{"formula": "iron oxide (Fe₁₄O₁₅)", "sg": "#2", "xc": "r2SCAN+U", "highest phonon frequency [cm-1]": 572, "highest longitudinal phonon frequency at gamma [cm-1]": 560, "mean phonon frequency [cm-1]": 299, "Debye temperature of the mean phonon frequency [K]": 573, "widest phonon gap [cm-1]": 0, "zero point energy [meV/atom]": 55.6}
{"formula": "potassium copper uranium sulfide (KCuUS₄)", "sg": "#2", "xc": "HSE", "calculated least direct gap [eV]": 1.51}
{"formula": "stannous oxide", "sg": "#64", "case": "hole carriers", "xc": "HSE06+SOC", "Seebeck coefficient at 300 K (doping 1e+18 per cm³) [μV/K]": 578, "Seebeck coefficient at 300 K (doping 1e+19 per cm³) [μV/K]": 382, "Seebeck coefficient at 300 K (doping 1e+20 per cm³) [μV/K]": 201, "Seebeck coefficient at 300 K (doping 1e+21 per cm³) [μV/K]": 65}
{"formula": "Pt2SbAs", "sg": "P3m1", "xc": "HSE", "calculated band gap with spin-orbit coupling [eV]": 0.00}
{"formula": "intermetallic Pd₆AuSn", "sg": "#123", "xc": "r²SCAN", "colour CIELAB (L*)": 81, "colour CIELAB (a*)": 0.00, "colour CIELAB (b*)": 4, "colour CIELAB (C*)": 4}
{"formula": "CaBiGaB₂O₇", "sg": "#35", "case": "hole carriers", "xc": "r2SCAN+SOC", "highest power factor over relaxation time (300 K) [×10¹⁰ W/(m K² s)]": 6.2, "highest power factor over relaxation time (600 K) [×10¹⁰ W/(m K² s)]": 8.7, "highest power factor over relaxation time (900 K) [×10¹⁰ W/(m K² s)]": 9.3}
{"formula": "Mn₃OF₅", "sg": "#12", "xc": "r2SCAN+U", "energy of formation [eV/atom]": -2.73}
{"formula": "intermetallic Y₃PdCu₂", "sg": "#65", "xc": "r²SCAN", "energy of formation [eV/atom]": -0.44}
{"formula": "intermetallic Ag₄AuZn₅", "sg": "#123", "xc": "r²SCAN", "states at the Fermi level [per eV per atom]": 0.22}
{"formula": "strontium copper scandium sulfide (SrCuScS₃)", "sg": "#63", "case": "T/K = 300", "xc": "r²SCAN", "lattice thermal conductivity (a) [W/(m K)]": 4.1, "lattice thermal conductivity (b) [W/(m K)]": 2.1, "lattice thermal conductivity (c) [W/(m K)]": 2.1}
{"formula": "intermetallic Zr₃MnPd₁₂", "sg": "#123", "xc": "r²SCAN", "field gradient Vzz (Mn) [×10²¹ V/m²]": 0.49, "field gradient's asymmetry (Mn)": 0.00, "quadrupole coupling size (Mn) [MHz]": 3.94, "highest NQR line (Mn) [MHz]": 1.18}
{"formula": "potassium scandium oxide (KScO₂)", "sg": "#166", "case": "T/K = 600", "xc": "r²SCAN", "cubic forces at classical thermal displacements percent of harmonic": 22, "four phonon percent of heat carrying phonons scattering": 13, "tunnelling percent of conductivity": 7}